## monoclinic CoSO4·H2O (No. 15)
r2SCAN+U results
net magnetization: 0.00 μ_B/atom

## triclinic Li9Cr2F15 (No. 2)
r2SCAN+U results
remark: the magnetic order is undecided
net magnetization: 0.23 μ_B/atom

## CuHgGaI6 (C2)
r2SCAN+rVV10 results
net magnetization: 0.00 μ_B/atom

## orthorhombic TlF (thallium fluoride) (No. 62)
optB86b-vdW results
net magnetization: 0.00 μ_B/atom

## rhombohedral LiCdInS2 (No. 160)
DFT-r2SCAN results
net magnetization: 0.00 μ_B/atom

## triclinic K2(ClF4)(HF2) (No. 2)
DFT-HSE06 results
net magnetization: 0.00 μ_B/atom

## monoclinic SbF3 (antimony trifluoride) (No. 11)
r2SCAN+D3 results
net magnetization: 0.00 μ_B/atom

## monoclinic KTlAg2S2 (No. 6)
r2SCAN+rVV10 results
net magnetization: 0.00 μ_B/atom

## hexagonal CsLi2Sb (No. 194)
DFT-r2SCAN results
net magnetization: 0.00 μ_B/atom

## tetragonal La2MnAlO6 (No. 123)
MS2 results
remark: doubtful: the run may have ended in a false, metastable or unconverged electronic or spin state
net magnetization: 0.20 μ_B/atom

## monoclinic RbTlTe3 (No. 8)
r2SCAN+rVV10 results
net magnetization: 0.00 μ_B/atom

## wurtz-kesterite Cu2ZnGeO4
DFT-r2SCAN results
net magnetization: 0.00 μ_B/atom

## calcite-type chromium borate
DFT-r2SCAN results
net magnetization: 0.00 μ_B/atom

## hexagonal HfPd3 (No. 194)
DFT-r2SCAN results
net magnetization: 0.00 μ_B/atom

## BiAlO3 (R3m)
DFT-r2SCAN results
net magnetization: 0.00 μ_B/atom

## double perovskite La2FeCrO6 (No. 148)
r2SCAN+rVV10 results
net magnetization: 0.20 μ_B/atom